{"compound": "tetragonal praseodymium oxyiodide", "space_group": "P4/nmm", "method": "r2SCAN+rVV10", "per-atom electron population of the occupied Pr(5d) states": 1.4, "praseodymium 5d band centre (filled states only, valence band top at zero) [eV]": -2.55, "per-atom electron population of the occupied O(2p) states": 4.8, "oxygen 2p band centre (filled states only, valence band top at zero) [eV]": -2.21, "per-atom electron population of the occupied I(5p) states": 5.4, "iodine 5p band centre (filled states only, valence band top at zero) [eV]": -1.23}
{"compound": "rhombohedral LaY2Rh9", "space_group": "R-3m", "method": "r2SCAN meta-GGA", "per-atom electron population of the occupied Rh(4d) states": 8.2, "EF-referenced center of mass of the occupied Rh 4d partial DOS [eV]": -2.51}
{"compound": "Hf2BBi", "space_group": "R-3m", "method": "r2SCAN meta-GGA", "per-atom electron population of the occupied Bi(6p) states": 3.5, "EF-referenced center of mass of the occupied Bi 6p partial DOS [eV]": -3.38}
{"compound": "Ti5RhZn4", "space_group": "P4/mmm", "method": "r2SCAN meta-GGA", "per-atom electron population of the occupied Ti(3d) states": 3.1, "EF-referenced center of mass of the occupied Ti 3d partial DOS [eV]": -1.73, "per-atom electron population of the occupied Rh(4d) states": 8.3, "EF-referenced center of mass of the occupied Rh 4d partial DOS [eV]": -3.54, "per-atom electron population of the occupied Zn(3d) states": 9.9, "EF-referenced center of mass of the occupied Zn 3d partial DOS [eV]": -7.46}
{"compound": "monoclinic Pt3Bi2Sb2", "space_group": "P21/c", "method": "r2SCAN meta-GGA", "per-atom electron population of the occupied Pt(5d) states": 9.0, "EF-referenced center of mass of the occupied Pt 5d partial DOS [eV]": -3.71, "per-atom electron population of the occupied Bi(6s) states": 1.9, "EF-referenced center of mass of the occupied Bi 6s partial DOS [eV]": -11.11, "per-atom electron population of the occupied Bi(6p) states": 3.1, "EF-referenced center of mass of the occupied Bi 6p partial DOS [eV]": -3.42}
{"compound": "monoclinic Sr3PtGa10O20", "space_group": "C2/m", "method": "r2SCAN meta-GGA", "per-atom electron population of the occupied O(2p) states": 5.0, "oxygen 2p band centre (filled states only, valence band top at zero) [eV]": -3.01}
{"compound": "tetragonal BaInGa", "space_group": "P4/nmm", "method": "r2SCAN meta-GGA", "per-atom electron population of the occupied Ga(4s) states": 1.4, "EF-referenced center of mass of the occupied Ga 4s partial DOS [eV]": -5.70, "per-atom electron population of the occupied Ga(4p) states": 2.6, "EF-referenced center of mass of the occupied Ga 4p partial DOS [eV]": -2.08}
{"compound": "monoclinic Ti2CuZn8", "space_group": "C2/m", "method": "r2SCAN meta-GGA", "per-atom electron population of the occupied Ti(3d) states": 3.3, "EF-referenced center of mass of the occupied Ti 3d partial DOS [eV]": -1.55, "per-atom electron population of the occupied Cu(3d) states": 9.8, "EF-referenced center of mass of the occupied Cu 3d partial DOS [eV]": -3.39, "per-atom electron population of the occupied Zn(3d) states": 10, "EF-referenced center of mass of the occupied Zn 3d partial DOS [eV]": -7.70}
{"compound": "tetragonal Ba2Pt4GaSb3", "space_group": "P-4m2", "method": "r2SCAN meta-GGA", "per-atom electron population of the occupied Ba(5p) states": 6.0, "EF-referenced center of mass of the occupied Ba 5p partial DOS [eV]": -13.41, "per-atom electron population of the occupied Pt(5d) states": 9.2, "EF-referenced center of mass of the occupied Pt 5d partial DOS [eV]": -3.38, "per-atom electron population of the occupied Ga(4s) states": 1.4, "EF-referenced center of mass of the occupied Ga 4s partial DOS [eV]": -6.26}
{"compound": "cubic Zr6Pd7Ga16", "space_group": "Fm-3m", "method": "r2SCAN meta-GGA", "per-atom electron population of the occupied Zr(4d) states": 3.1, "EF-referenced center of mass of the occupied Zr 4d partial DOS [eV]": -2.04, "per-atom electron population of the occupied Pd(4d) states": 9.2, "EF-referenced center of mass of the occupied Pd 4d partial DOS [eV]": -4.20, "per-atom electron population of the occupied Ga(4s) states": 1.0, "EF-referenced center of mass of the occupied Ga 4s partial DOS [eV]": -7.14}
{"compound": "triclinic Rb2CeCuF8", "space_group": "P-1", "method": "r2SCAN+U", "per-atom electron population of the occupied Rb(4p) states": 6.0, "rubidium 4p band centre (filled states only, valence band top at zero) [eV]": -7.46, "per-atom electron population of the occupied Ce(5d) states": 1.1, "cerium 5d band centre (filled states only, valence band top at zero) [eV]": -3.41, "per-atom electron population of the occupied Ce(4f) states": 0.8, "cerium 4f band centre (filled states only, valence band top at zero) [eV]": -2.20}
{"compound": "Sr3Zn2Sn4", "space_group": "C2/m", "method": "r2SCAN meta-GGA", "per-atom electron population of the occupied Zn(3d) states": 10, "EF-referenced center of mass of the occupied Zn 3d partial DOS [eV]": -7.96, "per-atom electron population of the occupied Sn(5s) states": 1.6, "EF-referenced center of mass of the occupied Sn 5s partial DOS [eV]": -7.83, "per-atom electron population of the occupied Sn(5p) states": 3.7, "EF-referenced center of mass of the occupied Sn 5p partial DOS [eV]": -2.52}
{"compound": "tetragonal Sr2Cu3GaGe4", "space_group": "P-4m2", "method": "r2SCAN meta-GGA", "per-atom electron population of the occupied Ge(4s) states": 1.5, "EF-referenced center of mass of the occupied Ge 4s partial DOS [eV]": -8.50, "per-atom electron population of the occupied Ge(4p) states": 3.3, "EF-referenced center of mass of the occupied Ge 4p partial DOS [eV]": -2.94}
{"compound": "monoclinic C12H10Hg", "space_group": "P21/c", "method": "r2SCAN+rVV10", "per-atom electron population of the occupied Hg(5d) states": 9.8, "mercury 5d band centre (filled states only, valence band top at zero) [eV]": -5.27, "per-atom electron population of the occupied C(2p) states": 3.2, "carbon 2p band centre (filled states only, valence band top at zero) [eV]": -4.38, "per-atom electron population of the occupied H(1s) states": 0.7, "hydrogen 1s band centre (filled states only, valence band top at zero) [eV]": -5.36}
{"compound": "cubic La4RuCd", "space_group": "F-43m", "method": "r2SCAN meta-GGA", "per-atom electron population of the occupied Cd(4d) states": 9.9, "EF-referenced center of mass of the occupied Cd 4d partial DOS [eV]": -8.69}
{"compound": "monoclinic Sb2Te2O7", "space_group": "C2/m", "method": "r2SCAN+rVV10", "per-atom electron population of the occupied Sb(5s) states": 1.6, "antimony 5s band centre (filled states only, valence band top at zero) [eV]": -6.32, "per-atom electron population of the occupied Sb(5p) states": 1.5, "antimony 5p band centre (filled states only, valence band top at zero) [eV]": -3.85, "per-atom electron population of the occupied Te(5s) states": 1.4, "tellurium 5s band centre (filled states only, valence band top at zero) [eV]": -8.66}
{"compound": "YNi2Sb", "space_group": "P63/mmc", "method": "r2SCAN meta-GGA", "per-atom electron population of the occupied Sb(5p) states": 3.7, "EF-referenced center of mass of the occupied Sb 5p partial DOS [eV]": -4.06}
{"compound": "monoclinic Cs4HClF2", "space_group": "P2/m", "method": "r2SCAN+rVV10", "per-atom electron population of the occupied Cs(5p) states": 5.9, "cesium 5p band centre (filled states only, valence band top at zero) [eV]": -8.09, "per-atom electron population of the occupied H(1s) states": 1.6, "hydrogen 1s band centre (filled states only, valence band top at zero) [eV]": -0.11, "per-atom electron population of the occupied Cl(3p) states": 5.8, "chlorine 3p band centre (filled states only, valence band top at zero) [eV]": -2.63}
{"compound": "orthorhombic Ta14NbW", "space_group": "Cmmm", "method": "r2SCAN meta-GGA", "per-atom electron population of the occupied Ta(5d) states": 4.0, "EF-referenced center of mass of the occupied Ta 5d partial DOS [eV]": -1.75, "per-atom electron population of the occupied Nb(4d) states": 4.4, "EF-referenced center of mass of the occupied Nb 4d partial DOS [eV]": -1.74, "per-atom electron population of the occupied W(5d) states": 5.0, "EF-referenced center of mass of the occupied W 5d partial DOS [eV]": -1.92}
{"compound": "monoclinic La8RuZn2", "space_group": "C2/m", "method": "r2SCAN meta-GGA", "per-atom electron population of the occupied Zn(3d) states": 9.9, "EF-referenced center of mass of the occupied Zn 3d partial DOS [eV]": -7.08}
{"compound": "orthorhombic ZrGaGe", "space_group": "Cmcm", "method": "r2SCAN meta-GGA", "per-atom electron population of the occupied Ge(4s) states": 1.4, "EF-referenced center of mass of the occupied Ge 4s partial DOS [eV]": -8.67, "per-atom electron population of the occupied Ge(4p) states": 2.7, "EF-referenced center of mass of the occupied Ge 4p partial DOS [eV]": -3.17}
{"compound": "cubic BaPtAs", "space_group": "P213", "method": "r2SCAN+rVV10", "per-atom electron population of the occupied Ba(5p) states": 6.0, "EF-referenced center of mass of the occupied Ba 5p partial DOS [eV]": -13.83, "per-atom electron population of the occupied Pt(5d) states": 9.2, "EF-referenced center of mass of the occupied Pt 5d partial DOS [eV]": -3.52, "per-atom electron population of the occupied As(4s) states": 1.7, "EF-referenced center of mass of the occupied As 4s partial DOS [eV]": -11.52}
{"compound": "tetragonal La4Ni3Sb8", "space_group": "I-42m", "method": "r2SCAN+rVV10", "per-atom electron population of the occupied Sb(5s) states": 1.6, "EF-referenced center of mass of the occupied Sb 5s partial DOS [eV]": -9.41, "per-atom electron population of the occupied Sb(5p) states": 3.5, "EF-referenced center of mass of the occupied Sb 5p partial DOS [eV]": -2.81}
{"compound": "cubic Tl6CdI2Br6", "space_group": "Fm-3m", "method": "r2SCAN+rVV10", "per-atom electron population of the occupied Tl(6s) states": 2.0, "thallium 6s band centre (filled states only, valence band top at zero) [eV]": -4.02, "per-atom electron population of the occupied Tl(6p) states": 0.8, "per-atom electron population of the occupied Cd(4d) states": 10, "cadmium 4d band centre (filled states only, valence band top at zero) [eV]": -7.85, "per-atom electron population of the occupied I(5p) states": 5.2}